PET-MAD-S 1.6 (machine-learned potential) gives the barium strontium lead telluride Ba2SrPbTe4 in P2/m, no. 10 a cell volume V of 317.2 Å³ and a number of formula units Z of 1.
vdW-DF3-opt2 predicts that Ge1 In1 Se3 in P-31m, no. 162 has a cell volume V (Z = 2) of 256.2 Å³ and a volume per atom of 25.62 Å³.
r²SCAN+rVV10 gives Nb3 Se2 Te4 in P3m1, no. 156 a cell volume V of 240.2 Å³ and a number of formula units Z of 1.
r²SCAN+rVV10 predicts that CsTl2ZnBr5 in I4/mcm has a cell volume V (36 atoms) of 1176 Å³.
GGA-PBEsol predicts that BaIn2Sb in P4mm has a cell volume V of 128.8 Å³ and a number of atoms in the cell of 4.
HSE gives Cd3HgSeS3 in Ima2 a cell volume V of 848.5 Å³ and a number of atoms in the cell of 32.
MACE-MPA-0 (machine-learned potential) gives YAlN2 in P3m1 a cell volume V of 57.77 Å³ and a number of atoms in the cell of 4.
GGA-PBEsol gives intermetallic MgLaAgIn in F-43m, no. 216 a cell volume V (Z = 4) of 384.3 Å³ and a volume per atom of 24.02 Å³.
r²SCAN+rVV10 predicts that Cd1 Na1 O4 P1 in Pnma, no. 62 has a cell volume V of 352.0 Å³ and a number of formula units Z of 4.
HSE06+D3 predicts that HgIn2Se4 in I-4 has a cell volume V (Z = 2) of 384.9 Å³ and a volume per atom of 27.49 Å³.
PET-OMat-S (machine-learned potential) predicts that the lithium barium calcium antimonide Li2BaCaSb2 in P-3m1, no. 164 has a cell volume V of 169.3 Å³ and a number of atoms in the cell of 6.
r²SCAN gives the rubidium lanthanum iridium silicide RbLaIr4Si4 in P4/mmm, no. 123 a cell volume V (10 atoms) of 200.9 Å³.
r²SCAN+rVV10 predicts that AgInGeS4 in I-4 has a cell volume V (Z = 2) of 338.2 Å³.
PET-OMat-S (machine-learned potential) predicts that ordered PdIn1.5Al0.5 in Cmmm, no. 65 has a cell volume V (24 atoms) of 513.0 Å³.
MS2 predicts that the cesium niobium sulfide CsNbS2 in P-6m2, no. 187 has a cell volume V (Z = 1) of 89.81 Å³ and a volume per atom of 22.45 Å³.
r²SCAN predicts that C54-TiSi2 has a cell volume V (24 atoms) of 335.1 Å³.
r²SCAN+D3 gives α-MgH2 in P42/mnm, no. 136 a cell volume V (Z = 2) of 59.04 Å³.
r²SCAN predicts that intermetallic Ag3Tl7 in P63mc, no. 186 has a cell volume V (20 atoms) of 522.4 Å³ and a volume per atom of 26.12 Å³.
r²SCAN+U gives the thallium copper magnesium fluoride Tl3Cu2MgF9 in Pmm2, no. 25 a cell volume V (Z = 1) of 206.5 Å³ and a volume per atom of 13.77 Å³.
r²SCAN predicts that the lithium magnesium fluoride LiMgF3 in R3c, no. 161 has a cell volume V (hexagonal axes, 30 atoms) of 295.8 Å³.
SevenNet-l3i5 (machine-learned potential) gives Co1 H1 O3 Sr2 in Immm, no. 71 a cell volume V of 179.2 Å³ and a number of formula units Z of 2.
HSEsol predicts that the thulium silver telluride TmAgTe2 in P-3m1, no. 164 has a cell volume V (Z = 1) of 108.8 Å³.
BEEF-vdW predicts that intermetallic Nb4Cu8AlGa3 in I4/mmm, no. 139 has a cell volume V of 463.1 Å³ and a number of formula units Z of 2.
r²SCAN+rVV10 predicts that the rhodium selenide Rh2Se3 in Pbcn, no. 60 has a cell volume V (20 atoms) of 362.6 Å³ and a volume per atom of 18.13 Å³.